At the DFT-r2SCAN level, La2Pd2SiAs in P-6m2 shows an intraband plasma frequency of 3.11 eV, an rms electron group velocity at EF of 4.62 ×10⁵ m/s, a ρ0λ product of 26.7 ×10⁻¹⁶ Ω m², a smallest intraband plasma frequency of 0.86 eV, a maximum plasma frequency of 3.76 eV and a resistivity–mean free path product along the best axis of 18.8 ×10⁻¹⁶ Ω m².
At the DFT-r2SCAN level, Sc₆PdSe₃S₂ in #12 shows an intraband plasma frequency of 2.55 eV, an rms electron group velocity at EF of 3.17 ×10⁵ m/s, a ρ0λ product of 25.5 ×10⁻¹⁶ Ω m², a smallest intraband plasma frequency of 1.98 eV, a maximum plasma frequency of 2.96 eV and a resistivity–mean free path product along the best axis of 20.0 ×10⁻¹⁶ Ω m².
At the r²SCAN+rVV10 level, Bi₂InAg₂ in #11 shows an intraband plasma frequency of 5.26 eV, an rms electron group velocity at EF of 9.04 ×10⁵ m/s, a ρ0λ product of 17.0 ×10⁻¹⁶ Ω m², a smallest intraband plasma frequency of 4.76 eV, a maximum plasma frequency of 5.75 eV and a resistivity–mean free path product along the best axis of 14.6 ×10⁻¹⁶ Ω m².
At the r²SCAN+rVV10 level, SrLa2MgN in P4/mmm shows an intraband plasma frequency of 3.00 eV, an rms electron group velocity at EF of 3.03 ×10⁵ m/s, a ρ0λ product of 19.1 ×10⁻¹⁶ Ω m², a smallest intraband plasma frequency of 2.93 eV, a maximum plasma frequency of 3.03 eV and a resistivity–mean free path product along the best axis of 17.5 ×10⁻¹⁶ Ω m².
According to DFT-r2SCAN, ordered Sr₀.₂₅Ca₀.₇₅ in #25 has an intraband plasma frequency of 1.53 eV, an rms electron group velocity at EF of 3.14 ×10⁵ m/s, a ρ0λ product of 71.3 ×10⁻¹⁶ Ω m², a smallest intraband plasma frequency of 1.39 eV, a maximum plasma frequency of 1.74 eV and a resistivity–mean free path product along the best axis of 55.2 ×10⁻¹⁶ Ω m².
According to DFT-r2SCAN, V6CoAs in Pm-3 has an intraband plasma frequency of 2.90 eV, an rms electron group velocity at EF of 1.91 ×10⁵ m/s, a ρ0λ product of 12.8 ×10⁻¹⁶ Ω m² and a degree of transport spin polarisation of -27 %.
At the r²SCAN+U level, SnPtFeO₆ in #102 shows an intraband plasma frequency of 0.84 eV, an rms electron group velocity at EF of 1.13 ×10⁵ m/s, a ρ0λ product of 81.3 ×10⁻¹⁶ Ω m², a smallest intraband plasma frequency of 0.44 eV, a maximum plasma frequency of 0.98 eV and a resistivity–mean free path product along the best axis of 60.8 ×10⁻¹⁶ Ω m².
At the DFT-r2SCAN level, V2Au3 in P4/nmm shows an intraband plasma frequency of 2.64 eV, an rms electron group velocity at EF of 3.04 ×10⁵ m/s, a ρ0λ product of 24.0 ×10⁻¹⁶ Ω m², a smallest intraband plasma frequency of 0.53 eV, a maximum plasma frequency of 3.21 eV and a resistivity–mean free path product along the best axis of 16.3 ×10⁻¹⁶ Ω m².
At the DFT-r2SCAN level, Co₅FeHf₆ in #71 shows an intraband plasma frequency of 3.93 eV, an rms electron group velocity at EF of 4.90 ×10⁵ m/s, a ρ0λ product of 16.6 ×10⁻¹⁶ Ω m², a smallest intraband plasma frequency of 3.65 eV, a maximum plasma frequency of 4.24 eV and a resistivity–mean free path product along the best axis of 14.5 ×10⁻¹⁶ Ω m².
According to r²SCAN+rVV10, ZnNiTe in R3m has an intraband plasma frequency of 3.75 eV, an rms electron group velocity at EF of 4.33 ×10⁵ m/s, a ρ0λ product of 15.9 ×10⁻¹⁶ Ω m², a smallest intraband plasma frequency of 1.42 eV, a maximum plasma frequency of 4.48 eV and a resistivity–mean free path product along the best axis of 11.3 ×10⁻¹⁶ Ω m².
According to DFT-r2SCAN, Zn₄Sr₃Ge₂ in #12 has an intraband plasma frequency of 3.29 eV, an rms electron group velocity at EF of 4.86 ×10⁵ m/s, a ρ0λ product of 24.4 ×10⁻¹⁶ Ω m², a smallest intraband plasma frequency of 2.62 eV, a maximum plasma frequency of 3.80 eV and a resistivity–mean free path product along the best axis of 18.2 ×10⁻¹⁶ Ω m².
At the DFT-r2SCAN level, GaPtRuMg in #47 shows an intraband plasma frequency of 5.25 eV, an rms electron group velocity at EF of 7.02 ×10⁵ m/s, a ρ0λ product of 13.0 ×10⁻¹⁶ Ω m², a smallest intraband plasma frequency of 3.82 eV, a maximum plasma frequency of 5.97 eV and a resistivity–mean free path product along the best axis of 10.5 ×10⁻¹⁶ Ω m².
At the DFT-r2SCAN level, Pd₆Co₂Cr in #69 shows an intraband plasma frequency of 5.43 eV, an rms electron group velocity at EF of 5.00 ×10⁵ m/s, a ρ0λ product of 9.93 ×10⁻¹⁶ Ω m², a smallest intraband plasma frequency of 5.04 eV, a maximum plasma frequency of 5.67 eV and a resistivity–mean free path product along the best axis of 8.72 ×10⁻¹⁶ Ω m².
At the DFT-r2SCAN level, Au₄LaCa₂Sr in #166 shows an intraband plasma frequency of 4.61 eV, an rms electron group velocity at EF of 5.85 ×10⁵ m/s, a ρ0λ product of 14.4 ×10⁻¹⁶ Ω m², a smallest intraband plasma frequency of 4.43 eV, a maximum plasma frequency of 4.69 eV and a resistivity–mean free path product along the best axis of 13.8 ×10⁻¹⁶ Ω m².
At the DFT-r2SCAN level, RhZrSr in #129 shows an intraband plasma frequency of 2.79 eV, an rms electron group velocity at EF of 2.70 ×10⁵ m/s, a ρ0λ product of 19.9 ×10⁻¹⁶ Ω m², a smallest intraband plasma frequency of 1.11 eV, a maximum plasma frequency of 3.32 eV and a resistivity–mean free path product along the best axis of 14.2 ×10⁻¹⁶ Ω m².
At the DFT-r2SCAN level, AgCu₈Mg₃ in #156 shows an intraband plasma frequency of 6.27 eV, an rms electron group velocity at EF of 7.71 ×10⁵ m/s, a ρ0λ product of 10.3 ×10⁻¹⁶ Ω m², a smallest intraband plasma frequency of 6.01 eV, a maximum plasma frequency of 6.74 eV and a resistivity–mean free path product along the best axis of 9.35 ×10⁻¹⁶ Ω m².
According to DFT-r2SCAN, Co₃Sc₂Ge₅ in #36 has an intraband plasma frequency of 3.12 eV, an rms electron group velocity at EF of 3.47 ×10⁵ m/s, a ρ0λ product of 18.8 ×10⁻¹⁶ Ω m², a smallest intraband plasma frequency of 1.35 eV, a maximum plasma frequency of 4.67 eV and a resistivity–mean free path product along the best axis of 8.65 ×10⁻¹⁶ Ω m².
According to DFT-r2SCAN, Al₃CoSc₃Ge₂ in #189 has an intraband plasma frequency of 2.82 eV, an rms electron group velocity at EF of 4.18 ×10⁵ m/s, a ρ0λ product of 26.8 ×10⁻¹⁶ Ω m², a smallest intraband plasma frequency of 2.69 eV, a maximum plasma frequency of 3.07 eV and a resistivity–mean free path product along the best axis of 21.5 ×10⁻¹⁶ Ω m².
At the DFT-r2SCAN level, Al₄GaZn₃Ca₂ in #115 shows an intraband plasma frequency of 5.26 eV, an rms electron group velocity at EF of 8.13 ×10⁵ m/s, a ρ0λ product of 15.6 ×10⁻¹⁶ Ω m², a smallest intraband plasma frequency of 3.98 eV, a maximum plasma frequency of 5.80 eV and a resistivity–mean free path product along the best axis of 13.7 ×10⁻¹⁶ Ω m².
At the DFT-r2SCAN level, AlGaZnTi in #47 shows an intraband plasma frequency of 5.22 eV, an rms electron group velocity at EF of 7.46 ×10⁵ m/s, a ρ0λ product of 14.4 ×10⁻¹⁶ Ω m², a smallest intraband plasma frequency of 5.11 eV, a maximum plasma frequency of 5.39 eV and a resistivity–mean free path product along the best axis of 13.9 ×10⁻¹⁶ Ω m².
At the DFT-r2SCAN level, V3NiRu4 in I4/mmm shows an intraband plasma frequency of 3.80 eV, an rms electron group velocity at EF of 3.15 ×10⁵ m/s, a ρ0λ product of 13.2 ×10⁻¹⁶ Ω m², a smallest intraband plasma frequency of 3.67 eV, a maximum plasma frequency of 3.86 eV and a resistivity–mean free path product along the best axis of 12.6 ×10⁻¹⁶ Ω m².
At the DFT-r2SCAN level, InPd₁₂Mn₃ in #123 shows an intraband plasma frequency of 4.71 eV, an rms electron group velocity at EF of 3.89 ×10⁵ m/s, a ρ0λ product of 10.6 ×10⁻¹⁶ Ω m², a smallest intraband plasma frequency of 4.31 eV, a maximum plasma frequency of 4.90 eV and a resistivity–mean free path product along the best axis of 9.68 ×10⁻¹⁶ Ω m².
At the DFT-r2SCAN level, Zn₂Pt₉Fe in #123 shows an intraband plasma frequency of 4.17 eV, an rms electron group velocity at EF of 3.51 ×10⁵ m/s, a ρ0λ product of 11.3 ×10⁻¹⁶ Ω m², a smallest intraband plasma frequency of 3.01 eV, a maximum plasma frequency of 4.64 eV and a resistivity–mean free path product along the best axis of 9.20 ×10⁻¹⁶ Ω m².
According to DFT-r2SCAN, Au₃IrBa₇ in #8 has an intraband plasma frequency of 1.41 eV, an rms electron group velocity at EF of 2.31 ×10⁵ m/s, a smallest intraband plasma frequency of 1.27 eV and a maximum plasma frequency of 1.63 eV.
At the DFT-r2SCAN level, LaNiGe2 in Cmmm shows an intraband plasma frequency of 3.83 eV, an rms electron group velocity at EF of 4.87 ×10⁵ m/s, a ρ0λ product of 17.3 ×10⁻¹⁶ Ω m², a smallest intraband plasma frequency of 2.17 eV, a maximum plasma frequency of 4.77 eV and a resistivity–mean free path product along the best axis of 11.4 ×10⁻¹⁶ Ω m².
At the r²SCAN+rVV10 level, Zn₂CuRhCa₄ in #187 shows an intraband plasma frequency of 3.98 eV, an rms electron group velocity at EF of 5.17 ×10⁵ m/s, a ρ0λ product of 17.4 ×10⁻¹⁶ Ω m², a smallest intraband plasma frequency of 3.59 eV, a maximum plasma frequency of 4.16 eV and a resistivity–mean free path product along the best axis of 16.4 ×10⁻¹⁶ Ω m².
At the DFT-r2SCAN level, ZnTiY₂As₂O₂ in #115 shows an intraband plasma frequency of 2.48 eV, an rms electron group velocity at EF of 3.27 ×10⁵ m/s, a ρ0λ product of 27.5 ×10⁻¹⁶ Ω m², a smallest intraband plasma frequency of 0.60 eV, a maximum plasma frequency of 3.00 eV and a resistivity–mean free path product along the best axis of 18.8 ×10⁻¹⁶ Ω m².
According to DFT-r2SCAN, Y3PdPt2 in Cmmm has an intraband plasma frequency of 6.25 eV, an rms electron group velocity at EF of 7.79 ×10⁵ m/s, a ρ0λ product of 10.1 ×10⁻¹⁶ Ω m², a smallest intraband plasma frequency of 5.91 eV, a maximum plasma frequency of 6.51 eV and a resistivity–mean free path product along the best axis of 9.26 ×10⁻¹⁶ Ω m².
According to DFT-r2SCAN, Ru₃Y₂ in #64 has an intraband plasma frequency of 2.50 eV, an rms electron group velocity at EF of 2.88 ×10⁵ m/s, a ρ0λ product of 26.2 ×10⁻¹⁶ Ω m², a smallest intraband plasma frequency of 1.10 eV, a maximum plasma frequency of 3.15 eV and a resistivity–mean free path product along the best axis of 18.7 ×10⁻¹⁶ Ω m².
At the DFT-r2SCAN level, Ir₃LaP₂ in #12 shows an intraband plasma frequency of 2.11 eV, an rms electron group velocity at EF of 3.59 ×10⁵ m/s, a ρ0λ product of 41.8 ×10⁻¹⁶ Ω m², a smallest intraband plasma frequency of 1.50 eV, a maximum plasma frequency of 2.56 eV and a resistivity–mean free path product along the best axis of 27.4 ×10⁻¹⁶ Ω m².
According to DFT-r2SCAN, Ir₃LuB₂ in #191 has an intraband plasma frequency of 4.29 eV, an rms electron group velocity at EF of 5.83 ×10⁵ m/s, a ρ0λ product of 16.6 ×10⁻¹⁶ Ω m², a smallest intraband plasma frequency of 3.30 eV, a maximum plasma frequency of 5.79 eV and a resistivity–mean free path product along the best axis of 9.77 ×10⁻¹⁶ Ω m².
At the DFT-r2SCAN level, GaRu₃Y₂ in #194 shows an intraband plasma frequency of 3.39 eV, an rms electron group velocity at EF of 3.78 ×10⁵ m/s, a ρ0λ product of 16.8 ×10⁻¹⁶ Ω m², a smallest intraband plasma frequency of 3.01 eV, a maximum plasma frequency of 3.56 eV and a resistivity–mean free path product along the best axis of 14.9 ×10⁻¹⁶ Ω m².